Computed values

CsCr3Te5 in C2/m | r2SCAN+rVV10 | net magnetic moment: 1.00 μB/atom
SiAsS in P-1 | GW (G0W0 from r2SCAN) | calculated band gap: 2.32 eV
Rb3TiF6 in P-1 | r2SCAN+U | magnetisation: 0.062 T
Rb2SeCl6 in Fm-3m | DFT-PBEsol | elastic constant C44: 9.22 GPa | Poisson's ratio (Hill average): 0.265 | longitudinal speed of sound in a polycrystal: 2.794 km/s | transverse speed of sound in a polycrystal: 1.581 km/s | elastic Debye temperature: 173.4 K
BiZr2O2 in I4/mmm | DFT-r2SCAN | permittivity at 633 nm (ε1): 6.6 | permittivity at 633 nm (ε2): 9.0
Ta3Zr2Fe2 in C2/m | r2SCAN+SOC | calculated band gap: 0.00 eV
LiZn2SnO4 in I-42m | DFT-PBEsol | logarithmic mean energy of the phonons that couple: 20.0 meV | London penetration depth without defects: 101 nm | coherence length without defects: 28 nm | spread of the superconducting gap over the Fermi surface: 26 % | product of λ and the phonons' mean square energy: 495 meV²
Pr3Ag4Sn4 in Immm | DFT-r2SCAN | elastic constant (C11): 134 GPa | elastic constant (C12): 57.5 GPa | elastic constant (C13): 42.1 GPa | elastic constant (C22): 121 GPa | elastic constant (C23): 45.8 GPa | elastic constant (C33): 140 GPa
MnCrO3 in P-1, at 600 K | r2SCAN+U | lattice thermal conductivity (a): 11 W/(m K) | lattice thermal conductivity (b): 10 W/(m K) | lattice thermal conductivity (c): 12 W/(m K)
NaCdPO4 in I-4, (100) biaxial strain, ε = -1.5% | HSE06+BSE | binding energy of the lowest direct exciton: 1.204 eV | energy of the lowest bright exciton: 4.542 eV | refractive index at 589 nm with excitons: 1.673
CaMnNI in Pmmn | DFT-r2SCAN | largest atomic moment: 3.53 μB | magnetisation: 0.00 T | lead of parallel spins over the best other order: -481 meV per magnetic atom
Ba2PdPH in P2_1/m | r2SCAN+rVV10 | hole mass (along b): 0.16 m_e | hole mass (along c): 1.0 m_e | hole mass (normal to the bc plane): 3.6 m_e
YAu2Te3 in C2/m | r2SCAN+rVV10 | field gradient Vzz (Y): -2.56 ×10²¹ V/m² | field gradient's asymmetry (Y): 0.31
Cu3SbTe2S2 in Cmm2 | DFT-PBEsol | bulk modulus: 67 GPa
Mg(VO)4(PO4)4 in P1 | r2SCAN+U | other spins edge below the valence band top: 1.61 eV | other spins edge above the conduction band bottom: 0.01 eV
CaRhSe3 in Cmcm, (001) biaxial strain, ε = +2% | DFT-HSE06 | calculated band gap: 0.00 eV